Simulation summary

[SevenNet-l3i5 (machine-learned potential)] Mg2C2O3S3 (No. 5): cell volume V (Z = 2) = 369.6 Å³
[r2SCAN meta-GGA] Al2Os2Th3Ho5 (No. 216): cell volume V (96 atoms) = 2462 Å³
[Stillinger-Weber (force field)] cadmium monosulfide (No. 186): cell volume V = 397.3 Å³, number of formula units Z = 8, volume per atom = 24.83 Å³
[GGA-PBEsol] Ga2TeS (No. 123): cell volume V = 85.06 Å³, number of formula units Z = 1
[LAK] dipotassium disilicate (No. 9): cell volume V = 1637 Å³, number of formula units Z = 12
[HSE06 hybrid DFT] Pd2V3 (No. 139): cell volume V (10 atoms) = 137.6 Å³
[PET-OMat-S (machine-learned potential)] Ni7Pt2Pd2 (No. 12): cell volume V = 277.5 Å³, number of formula units Z = 2, volume per atom = 12.61 Å³
[r2SCAN meta-GGA] B1 rubidium fluoride: cell volume V (8 atoms) = 179.0 Å³
[r2SCAN meta-GGA] W2InCuO8 (No. 15): cell volume V = 555.5 Å³, number of atoms in the cell = 48
[PET-MAD-S 1.6 (machine-learned potential)] CsCl-type RuSi (Pm-3m): cell volume V = 24.75 Å³, number of formula units Z = 1
[r2SCAN meta-GGA] AlGa3PAs3 (No. 156): cell volume V = 177.1 Å³, number of formula units Z = 1
[r2SCAN meta-GGA] TiY3O (No. 221): cell volume V (5 atoms) = 112.5 Å³, volume per atom = 22.50 Å³